formula  symmetry  method  unit-cell volume (4 atoms) [Å³]  volume per atom [Å³]
tetragonal NbFeZn<sub>2</sub>  No. 123  PET-OMat-S (machine-learned potential)  58.59  14.65